First-principles data

| Formula | Functional | Remark | Refractive index at 633 nm |
|---|---|---|---|
| a-Sn0.62Zn0.3In0.08O1.66 | r2SCAN with HSE06's shift | a learned potential made the glass | 2.079 |
| a-Si0.82H0.18 (ρ = 2.319 g/cm³) | r2SCAN with HSE06's shift | a learned potential made the glass; this method failed a lab check: refractive index | 4.098 |
| amorphous Si56N44 at 2.637 g/cm³ | r2SCAN with HSE06's shift | a learned potential made the glass; this method failed a lab check: refractive index | 2.780 |
| a-In0.59Ga0.22Al0.19O1.5 | r2SCAN with HSE06's shift | a learned potential made the glass | 1.980 |
| amorphous GeO2-doped In2O3 (21.4 mol% GeO2) | r2SCAN with HSE06's shift | a learned potential made the glass | 2.081 |
| a-B0.5N0.5 (ρ = 2.188 g/cm³) | r2SCAN with HSE06's shift | a learned potential made the glass; this method failed a lab check: refractive index | 1.978 |
| a-Zn0.76In0.16Sn0.08O1.16 | r2SCAN with HSE06's shift | a learned potential made the glass | 2.138 |
| a-Sn0.54Zr0.29Zn0.1Ga0.07O1.865 | r2SCAN with HSE06's shift | a learned potential made the glass | 2.059 |
| a-Sn0.71In0.29O1.855 | r2SCAN with HSE06's shift | a learned potential made the glass | 2.101 |
| amorphous Sn62In21Ga17 oxide | r2SCAN with HSE06's shift | a learned potential made the glass | 2.076 |
| amorphous Sn43Ga39In18 oxide | r2SCAN with HSE06's shift | a learned potential made the glass | 2.039 |
| amorphous In43Ga40Zn17 oxide | r2SCAN with HSE06's shift | a learned potential made the glass | 2.023 |
| a-Si0.76C0.24 (ρ = 2.428 g/cm³) | r2SCAN with HSE06's shift | a learned potential made the glass; this method failed a lab check: refractive index | 3.701 |